crystal & functional & contact potential [eV] \\
\hline
I41md TaP(001) on Pm-3m LaSn3(100) & r²SCAN+rVV10 & 1.11 \\